Simulation summary

crystal, symmetry, functional, result
bismuth tungstate, "P2/c, #13", HSE06, volume of the unit cell 252.0 Å³; number of formula units Z 2
Ti2Nb2Si3, "R-3m, #166", MACE-MPA-0 (machine-learned potential), volume of the unit cell (hexagonal axes) 353.0 Å³; number of formula units Z 3; volume per atom 16.81 Å³
HfTi3O8, "Cmmm, #65", PBE, volume of the unit cell 268.3 Å³; number of formula units Z 2
Mo2CH, "P-3m1, #164", r2SCAN, volume of the unit cell (Z = 1) 38.72 Å³
Cs4MnNi3F12, R-3m, PBEsol, "volume of the unit cell (hexagonal axes, 60 atoms) 955.0 Å³"
rock-salt hafnium carbide, -, r2SCAN+rVV10, volume of the unit cell 99.09 Å³; number of atoms in the cell 8
KHCl2, "P21/m, #11", BEEF-vdW, volume of the unit cell (8 atoms) 228.1 Å³; volume per atom 28.52 Å³
BaSm2Ti4O12, "Pm, #6", r2SCAN+D4, volume of the unit cell (Z = 9) 2073 Å³
CdZnAs4, "F222, #22", r2SCAN, volume of the unit cell 561.1 Å³; number of atoms in the cell 24; volume per atom 23.38 Å³
D019 WCo3, "P63/mmc, #194", r2SCAN+rVV10, volume of the unit cell (Z = 2) 89.97 Å³
RuCuAl4, "R-3m, #166", r2SCAN, volume of the unit cell (hexagonal axes) 293.2 Å³; number of atoms in the cell 18; volume per atom 16.29 Å³
O4-lithium cobalt oxide, -, r2SCAN+U, volume of the unit cell 133.0 Å³; number of atoms in the cell 16
Cu7BeGe, "Cm, #8", r2SCAN, volume of the unit cell 622.6 Å³; number of formula units Z 6
VCr3, "Immm, #71", WC, volume of the unit cell (8 atoms) 92.86 Å³; volume per atom 11.61 Å³
SnPb3S4, Pm-3m, MACE-MPA-0 (machine-learned potential), volume of the unit cell (Z = 1) 213.7 Å³
Mg4Cu2Zn3, "C2/m, #12", r2SCAN, volume of the unit cell 301.5 Å³; number of formula units Z 2; volume per atom 16.75 Å³
RbNiO6I, P312, HSE06, volume of the unit cell 136.9 Å³; number of formula units Z 1; volume per atom 15.21 Å³
LaCoAl4, "Cmcm, #63", SG4, volume of the unit cell (Z = 4) 430.9 Å³
cesium niobate, "Amm2, #38", r2SCAN+rVV10, volume of the unit cell 169.1 Å³; number of formula units Z 2; volume per atom 16.91 Å³
HfTi4B4C3, "P-3m1, #164", r2SCAN, volume of the unit cell 116.9 Å³; number of formula units Z 1; volume per atom 9.740 Å³
pabstite (BaSnSi3O9), -, r2SCAN, volume of the unit cell 390.6 Å³; number of formula units Z 2
YGe2, "Fddd, #70", HSE06, volume of the unit cell (Z = 8) 520.2 Å³; volume per atom 21.68 Å³
P2S2Te, "I4/mmm, #139", r2SCAN, volume of the unit cell 200.1 Å³; number of formula units Z 2
monoclinic copper(II) fluoride, -, B3LYP, volume of the unit cell (6 atoms) 72.96 Å³